Simulation summary

Q: What does r2SCAN+U give for MnVF<sub>5</sub>·2H<sub>2</sub>O (space group Imma, #74)?
A: The isochoric heat capacity (50 K) is 43 J/(mol K), the isochoric heat capacity (100 K) is 103 J/(mol K), the isochoric heat capacity (200 K) is 182 J/(mol K), the isochoric heat capacity (298 K) is 221 J/(mol K), the isochoric heat capacity (600 K) is 264 J/(mol K) and the isochoric heat capacity (1000 K) is 283 J/(mol K).

Q: What does PBEsol+DMFT give for VPt (space group P4/mmm)?
A: The electronic heat capacity coefficient γ is 4.506 mJ/(mol K²).

Q: What does r2SCAN give for CaLaZnSn (space group F-43m, #216)?
A: The energy above hull is 117 meV/atom, the cohesive energy is 3.26 eV/atom, the states at Fermi level is 0.76 per eV per atom, the unenhanced Sommerfeld coefficient is 7.16 mJ/(mol K²), the density is 5.42 g/cm³ and the formation energy with spin-orbit coupling is -0.570 eV/atom.

Task: estimate the r2SCAN result for Pd<sub>4</sub>Cu<sub>3</sub>Bi (space group P4/mmm, #123).
Answer: energy above hull 35 meV/atom, cohesive energy 3.94 eV/atom, states at Fermi level 0.34 per eV per atom, unenhanced Sommerfeld coefficient 6.48 mJ/(mol K²), density 11.54 g/cm³ and formation energy with spin-orbit coupling -0.113 eV/atom

Task: estimate the PBEsol result for TaAl (space group P-6m2).
Answer: entropy at 298.15 K 60.62 J/(mol K)

Q: What does r2SCAN give for TaBe (space group Cmcm, #63)?
A: The energy above hull is 13 meV/atom, the cohesive energy is 6.09 eV/atom, the states at Fermi level is 0.60 per eV per atom, the unenhanced Sommerfeld coefficient is 2.84 mJ/(mol K²), the density is 12.09 g/cm³ and the formation energy with spin-orbit coupling is -0.213 eV/atom.

Task: estimate the PBEsol+DMFT result for Mo3W (space group Pm-3n).
Answer: electronic heat capacity coefficient γ 4.680 mJ/(mol K²)

Task: estimate the PBEsol+DMFT result for FeTi<sub>2</sub>Ga<sub>2</sub> (space group P4/mbm, #127).
Answer: electronic heat capacity coefficient γ 22.835 mJ/(mol K²)

Task: estimate the PET-OMAD-S (machine-learned potential) result for Y<sub>2</sub>Se<sub>2</sub>Te (space group Immm, #71).
Answer: lowest optical phonon at the zone centre (negative if imaginary) 33.87 cm⁻¹, mean linear thermal expansion coefficient at 300 K 8.591 10⁻⁶/K, mean Grüneisen parameter at 300 K 0.748, heat capacity at constant pressure at 300 K 121.10 J/(mol K) and entropy at 298.15 K 210.35 J/(mol K)

Q: What does PBEsol+DMFT at 600 K give for Co<sub>2</sub>TaO<sub>6</sub> (space group P4<sub>2</sub>/mnm, #136) (double counting: following, bands: pbesol, kelvin: 600)?
A: The magnetic ions' share of the states at the poorer edge of the gap by DMFT, taken as 0 if there is no gap or a wide band sets it is 0.00 % and the electronic heat capacity coefficient by DMFT is 36.9 mJ/(mol K²).

Task: estimate the r2SCAN result for YPd2Si2 (space group I4/mmm).
Answer: volume at 300 K 17.16 Å³/atom, density at 300 K 6.93 g/cm³, static bulk modulus 139 GPa, bulk modulus at 0 K 136 GPa, bulk modulus at 300 K 133 GPa and heat capacity at constant pressure at 300 K 118.0 J/(mol K)

Q: What does r2SCAN give for Ca2Ru2O7 (space group Ima2)?
A: The vibrational entropy (50 K) is 13 J/(mol K), the vibrational entropy (100 K) is 52 J/(mol K), the vibrational entropy (200 K) is 141 J/(mol K), the vibrational entropy (298 K) is 218 J/(mol K), the vibrational entropy (600 K) is 384 J/(mol K) and the vibrational entropy (1000 K) is 518 J/(mol K).

Task: estimate the r2SCAN result for TlRhIO<sub>6</sub> (space group P312, #149).
Answer: energy above hull 82 meV/atom, cohesive energy 3.44 eV/atom, states at Fermi level 0.48 per eV per atom, unenhanced Sommerfeld coefficient 10.17 mJ/(mol K²), density 7.02 g/cm³ and formation energy with spin-orbit coupling -0.547 eV/atom

Task: estimate the r2SCAN result for CaCu6Au6 (space group Immm).
Answer: energy above hull 3 meV/atom, cohesive energy 3.76 eV/atom, states at Fermi level 0.28 per eV per atom, unenhanced Sommerfeld coefficient 8.6 mJ/(mol K²), density 13.14 g/cm³ and formation energy with spin-orbit coupling -0.227 eV/atom

Q: What does r2SCAN give for Zr<sub>2</sub>FeRu<sub>5</sub>B<sub>2</sub> (space group P4/mbm, #127)?
A: The energy above hull is 0.0 meV/atom, the cohesive energy is 6.57 eV/atom, the states at Fermi level is 0.43 per eV per atom, the unenhanced Sommerfeld coefficient is 10.1 mJ/(mol K²) and the density is 9.62 g/cm³.

Task: estimate the r2SCAN+rVV10 result for Li(O2)4 (space group R-3m).
Answer: vibrational entropy (50 K) 21.6 J/(mol K), vibrational entropy (100 K) 75.6 J/(mol K), vibrational entropy (200 K) 171.0 J/(mol K), vibrational entropy (298 K) 238.5 J/(mol K), vibrational entropy (600 K) 371.7 J/(mol K) and vibrational entropy (1000 K) 477.9 J/(mol K)

Q: What does r2SCAN give for Zr<sub>2</sub>Mn<sub>2</sub>C<sub>3</sub> (space group C2/m, #12)?
A: The energy above hull is 64 meV/atom, the cohesive energy is 6.35 eV/atom, the states at Fermi level is 0.09 per eV per atom, the unenhanced Sommerfeld coefficient is 1.54 mJ/(mol K²) and the density is 6.35 g/cm³.

Q: What does r2SCAN give for Mn<sub>5</sub>Co<sub>6</sub>Si (space group Immm, #71)?
A: The energy above hull is 49 meV/atom, the cohesive energy is 4.34 eV/atom, the states at Fermi level is 0.49 per eV per atom, the unenhanced Sommerfeld coefficient is 13.8 mJ/(mol K²) and the density is 8.06 g/cm³.

Q: What does PET-MAD, harmonic, at constant volume, on a structure that the potential relaxed and DFT didn't give for Al<sub>2</sub>WO<sub>5</sub> (space group P2<sub>1</sub>/c, #14)?
A: The harmonic heat capacity at 298 K by a learned potential is 137.6 J/(mol K).

Task: estimate the PBEsol+DMFT result for Cr<sub>2</sub>Fe<sub>3</sub>Co<sub>2</sub> (space group Cm, #8).
Answer: electronic heat capacity coefficient γ 102.48 mJ/(mol K²)

Task: estimate the PBEsol+DMFT result for HoRu2Si2 (space group I4/mmm).
Answer: electronic heat capacity coefficient γ 5.605 mJ/(mol K²)

Task: estimate the PBEsol+DMFT result for the (110) surface of TiNbO4 (space group I41md) (7.1 Å film).
Answer: electronic heat capacity coefficient γ 3.420 mJ/(mol K²)

Q: What does r2SCAN give for Pt2B (space group Fm-3m)?
A: The energy above hull is 55 meV/atom, the cohesive energy is 6.08 eV/atom, the states at Fermi level is 0.24 per eV per atom, the unenhanced Sommerfeld coefficient is 1.71 mJ/(mol K²), the density is 17.17 g/cm³ and the formation energy with spin-orbit coupling is -0.203 eV/atom.

Task: estimate the r2SCAN result for MgPd<sub>3</sub>Zn<sub>2</sub> (space group P4/mmm, #123).
Answer: energy above hull 8 meV/atom, cohesive energy 3.46 eV/atom, states at Fermi level 0.22 per eV per atom, unenhanced Sommerfeld coefficient 3.12 mJ/(mol K²) and density 9.05 g/cm³